Calculated properties

SiSbSe₃ [R3̄] | rVV10 | conventional cell volume (hexagonal axes): 815.7 Å³ | number of atoms in the cell: 30
PtNbS₃Te [Pm] | r2SCAN+D3(BJ) | conventional cell volume (Z = 1): 122.6 Å³